the tin mercury sulfide SnHg3S4 in P-43m was studied in PBEsol, where its cell volume V (Z = 1) equals 216.5 Å³.
Within HSE06, Nb2CoIr intermetallic in P4/mmm is found to have a conventional cell volume of 58.97 Å³ and a number of atoms in the cell of 4.
Sc5Pt4Ga in P4/mmm was studied in MS-B86bl, where its unit-cell volume equals 181.2 Å³, its number of formula units Z equals 1 and its volume per atom equals 18.12 Å³.
Within PET-OMat-S (machine-learned potential), Hf2TiV6Mn3 intermetallic in Immm is found to have a volume of the unit cell (Z = 2) of 342.5 Å³.
Within r2SCAN, KAlC2O6 in R-3 is found to have a unit cell volume (hexagonal axes) of 341.4 Å³ and a number of atoms in the cell of 30.
Ga4N3P in P3m1 was studied in PET-MAD-S 1.6 (machine-learned potential), where its unit cell volume equals 106.1 Å³ and its number of formula units Z equals 1.
Ba3Br5Cl in C2/c was studied in r2SCAN+rVV10, where its unit cell volume equals 1320 Å³, its number of atoms in the cell equals 36 and its volume per atom equals 36.66 Å³.
K6Ta3Nb3O12(BO3)4 in Pmc21 was studied in r2SCAN, where its volume of the conventional unit cell (80 atoms) equals 1053 Å³.
CuNpPO in P4/nmm was studied in PET-OMat-S (machine-learned potential), where its conventional cell volume (Z = 2) equals 116.3 Å³.
Within vdW-DF-cx, the aluminum rhodium nickel carbide AlRh2NiC in P4/mmm is found to have a cell volume of 60.63 Å³ and a number of atoms in the cell of 5.
Within r2SCAN, La2PdSi3 in P6/mmm is found to have a conventional cell volume of 264.4 Å³, a number of atoms in the cell of 12 and a volume per atom of 22.03 Å³.
Within r2SCAN+rVV10, the magnesium manganese iron sulfide MgMnFeS3 in Pnma is found to have a volume of the conventional unit cell of 418.8 Å³ and a number of atoms in the cell of 24.
Within PET-OMat-S (machine-learned potential), Sr4Pb3 intermetallic in I-43d is found to have a volume of the conventional unit cell (Z = 4) of 1075 Å³ and a volume per atom of 38.41 Å³.
InSe in I-4 was studied in vdW-DF3-opt2, where its unit-cell volume (16 atoms) equals 447.2 Å³.
Within r2SCAN, the barium germanide Ba2Ge in Pnma is found to have a conventional cell volume of 468.5 Å³ and a number of atoms in the cell of 12.
the yttrium zirconium carbide Y2ZrC3 in C2/m was studied in r2SCAN, where its volume of the unit cell (12 atoms) equals 182.3 Å³ and its volume per atom equals 15.19 Å³.
Within PBEsol, Al5N4As in R-3m is found to have a cell volume V (hexagonal axes, 30 atoms) of 307.6 Å³.
LiNbO3 in P21/c was studied in PET-OMAD-S (machine-learned potential), where its unit cell volume equals 479.3 Å³ and its number of atoms in the cell equals 40.
Within r2SCAN, ScOF in Fddd is found to have a cell volume V (48 atoms) of 556.8 Å³.
SnGa2NiAg2La3 in Amm2 was studied in HSE06, where its volume of the conventional unit cell (Z = 2) equals 420.1 Å³.
the tantalum tungsten boride TaWB in Cmcm was studied in optB86b-vdW, where its conventional cell volume equals 153.9 Å³ and its number of formula units Z equals 4.
SnVSe3Te in Cm was studied in r2SCAN+D3(BJ), where its volume of the unit cell equals 305.0 Å³ and its number of formula units Z equals 2.
Within r2SCAN, rhombohedral AlBiO3 in R3c is found to have a unit-cell volume (hexagonal axes) of 330.8 Å³, a number of atoms in the cell of 30 and a volume per atom of 11.03 Å³.
InCuXeBr4 in I-4 was studied in r2SCAN+rVV10, where its cell volume V (Z = 2) equals 477.0 Å³.